First-principles data

According to hybrid DFT (HSE06), W on Nb's site in Ba2AlNbO6 [Fm-3m] has a (0/+) defect level above the top of the valence band of 3.46 eV, a (0/+) defect level below the bottom of the conduction band of 1.02 eV, a (-/0) defect level above the top of the valence band of 3.96 eV and a (-/0) defect level below the bottom of the conduction band of 0.53 eV. At the DFT (r2SCAN) level, a S dopant on an O site (S_O) in amorphous Te33.33O66.67 (averaged over sites) (remark: the same calculation in HSE06 failed its lab check; a learned potential made the glass) shows a (+/2+) defect level above the top of the valence band of 1.39 eV, a (0/+) defect level above the top of the valence band of 0.48 eV, a (-/0) defect level above the top of the valence band of 2.62 eV and a (0/2+) defect level above the top of the valence band of 0.93 eV. At the PBE0 level, a Si–F defect pair (Si_Zr–F_i) in monoclinic ZrO2 [P2_1/c] (remark: some electrons of Si_Zr–F_i(-3) may be the host's own; Si_Zr–F_i can rearrange into a lower defect) shows a (3-/-) defect level above the top of the valence band of 5.57 eV. At the hybrid DFT (HSE06) level, Na on Mg's site next to a vacancy of Mg in MgO [Fm-3m] shows a (3-/2-) defect level above the top of the valence band of 1.76 eV and a (3-/2-) defect level below the bottom of the conduction band of 4.78 eV. According to r²SCAN+rVV10 with HSE06 band edges, a Br dopant on a S site (Br_S) in HfS3 [P2_1/m] (at (0.74, 0.25, 0.45) on a 2e lattice site) (remark: further charges may be stable) has a (0/+) defect level above the top of the valence band of 1.87 eV and a (0/+) defect level below the bottom of the conduction band of 0.10 eV. According to DFT (r2SCAN), a B–Zn defect pair (B_Ga–Zn_Ga) in GaN has a (-/0) defect level above the top of the valence band of 0.22 eV. At the hybrid DFT (HSE06) level, a vacant Zn site (Va_Zn) in Mg5ZnO6 [C2/m] shows a (2-/-) defect level above the top of the valence band of 0.70 eV and a (2-/-) defect level below the bottom of the conduction band of 4.80 eV. At the DD-RSH-CAM level, antisite Zr on the Ge sublattice (Zr_Ge) in Zr3GeO8 [I-42m] shows a (0/2+) defect level above the top of the valence band of 1.44 eV and a (0/2+) defect level below the bottom of the conduction band of 5.30 eV.